Computed values

We ran r2SCAN on MnMg$_2$F$_6$ (P4$_2$/mnm, no. 136) and found that its unit cell volume is 208.3 Å³ and its number of formula units Z is 2.

We ran PBEsol on villiaumite (sodium fluoride) and found that its unit-cell volume is 99.18 Å³ and its number of atoms in the cell is 8.

When Ba2Fe2O5 (Pbam) is calculated with r2SCAN, the volume of the unit cell is 256.5 Å³ and the number of atoms in the cell is 18.

We ran r²SCAN+rVV10 on NbTa$_2$Te$_6$ (C2/m, no. 12) and found that its cell volume V (Z = 2) is 481.7 Å³.

We ran r2SCAN on NbNaTeS (P$\bar{3}$m1, no. 164) and found that its unit-cell volume is 171.3 Å³ and its number of formula units Z is 2.

When Ta3NbSn2O12 (P1) is calculated with MACE-MPA-0 (machine-learned potential), the unit cell volume is 242.9 Å³ and the number of formula units Z is 1.

We ran r2SCAN on InPS4 (I-4) and found that its cell volume V is 299.4 Å³, its number of atoms in the cell is 12 and its volume per atom is 24.95 Å³.

We ran r2SCAN on TaTiC2 (P-6m2) and found that its unit cell volume (12 atoms) is 131.4 Å³ and its volume per atom is 10.95 Å³.

When Sr$_2$P (R$\bar{3}$m, no. 166) is calculated with r2SCAN, the volume of the unit cell (hexagonal axes) is 386.3 Å³, the number of atoms in the cell is 9 and the volume per atom is 42.92 Å³.

We ran r²SCAN+rVV10 on B$_{14}$Se$_5$ (P1, no. 1) and found that its cell volume V (19 atoms) is 226.9 Å³.

When In$_3$Pd$_3$Mg$_2$ (P6$_3$/mcm, no. 193) is calculated with r2SCAN, the volume of the conventional unit cell (Z = 2) is 296.6 Å³.

We ran r²SCAN+rVV10 on Zn$_2$HgMgS$_4$ (R3m, no. 160) and found that its volume of the unit cell (hexagonal axes) is 517.9 Å³, its number of formula units Z is 3 and its volume per atom is 21.58 Å³.